crystal & space group & theory & remark & result \\
\hline
cubic CdSe & F$\bar{4}$3m & DFT (PBEsol) & - & cell volume 226.4 Å³; number of formula units Z 4 \\
Ba$_{2}$Cu$_{3}$O$_{4}$Br$_{2}$ & I4/mmm & DFT (PBE) & - & cell volume 471.2 Å³; number of formula units Z 2 \\
ZrIrSi & Pnma & MS1 & - & cell volume (12 atoms) 191.0 Å³ \\
Co$_{2}$Pt$_{2}$GeSi$_{3}$ & Pm & DFT (PBEsol) & - & cell volume 107.4 Å³; number of formula units Z 1; volume per atom 13.43 Å³ \\
TaNbP$_{2}$ & P4/mmm & DFT (PBE) & - & cell volume 64.97 Å³; number of formula units Z 1 \\
GeSbTe & Pnna & rev-vdW-DF2 & - & cell volume 801.5 Å³; number of formula units Z 8 \\
LaScP & I4/mmm & vdW-DF-cx & - & cell volume 276.3 Å³; number of atoms in the cell 12 \\
DyHgPb & F$\bar{4}$3m & r2SCAN meta-GGA & - & cell volume (Z = 4) 353.9 Å³ \\
W2B & I4/mcm & r2SCAN meta-GGA & - & cell volume 147.1 Å³; number of formula units Z 4; volume per atom 12.26 Å³ \\
monazite-type LaAsO4 & P21/c & r2SCAN meta-GGA & - & cell volume 333.6 Å³; number of atoms in the cell 24 \\
LiRhSi & P4/nmm & r2SCAN meta-GGA & - & cell volume (Z = 2) 96.60 Å³; volume per atom 16.10 Å³ \\
Ag$_{3}$Sn$_{2}$Sb & P4/mmm & r2SCAN meta-GGA & - & cell volume (6 atoms) 132.1 Å³ \\
BaPt$_{2}$GeBi & P2$_{1}$/m & r2SCAN meta-GGA & - & cell volume (Z = 2) 235.0 Å³; volume per atom 23.50 Å³ \\
Al2SbAs & Pmn21 & PBE+D3(BJ) & - & cell volume 205.8 Å³; number of formula units Z 2; volume per atom 25.72 Å³ \\
Mg3Al2Ge3O12 & Ia-3d & r2SCAN meta-GGA & - & cell volume (160 atoms) 1618 Å³ \\
Ga$_{4}$N$_{3}$P & Pmm2 & GFN1-xTB (tight binding) & doubtful: it relaxed to a cell whose proportions differ from the given one's by over 8% & cell volume 132.4 Å³; number of formula units Z 1 \\
RbAu$_{2}$PSe$_{4}$ & I222 & DFT (PBEsol) & - & cell volume (16 atoms) 446.9 Å³; volume per atom 27.93 Å³ \\
Ti$_{2}$Sn$_{2}$O$_{7}$ & C2/m & DFT (PBEsol) & - & cell volume (Z = 2) 316.5 Å³ \\
MgAl$_{2}$SnO$_{6}$ & R32 & DFT (PBEsol) & - & cell volume (hexagonal axes, 30 atoms) 287.0 Å³; volume per atom 9.568 Å³ \\
ZrGeO$_{4}$ & C2/m & rigid-ion Morse (force field) & doubtful: it relaxed to a cell whose proportions differ from the given one's by over 8% & cell volume 304.9 Å³; number of atoms in the cell 24 \\
V6CN2 & P-31m & r2SCAN meta-GGA & - & cell volume 94.41 Å³; number of atoms in the cell 9 \\
LaAlSe$_{2}$ & P2$_{1}$ & PET-MAD-S 1.6 (machine-learned potential) & - & cell volume (8 atoms) 203.3 Å³; volume per atom 25.41 Å³ \\
PtZn$_{8}$ & I4/mmm & PET-OMat-S (machine-learned potential) & - & cell volume 265.5 Å³; number of formula units Z 2 \\
CsCl-type CsI & Pm-3m & DFT (PBEsol) & - & cell volume 91.93 Å³; number of atoms in the cell 2; volume per atom 45.96 Å³ \\